Simulation summary

compound; space group; case; expt.; method; result
pyrite-type PtSb2; Pa-3; -; Debye temperature = 325 K (single crystal, 300 K, calorimetric, approximate, n-type, n = 2.26e18 cm-3 at 77 K, heat capacity); r²SCAN; "bulk-to-shear modulus ratio 1.66; longitudinal sound velocity vL 4.47 km/s; S-wave velocity VS 2.58 km/s; vm 2.87 km/s; T_Debye 301 K; minimum lattice thermal conductivity κ_min 0.66 W/mK"
monoclinic Cu2SiS3; -; evaluated at temperature T = 300 K; -; r²SCAN; "percentage ratio of third-order to harmonic forces under classical thermal sampling 21; percent of heat-carrying phonon scattering due to four-phonon processes 11; wave-like tunneling share of κL in percent 4"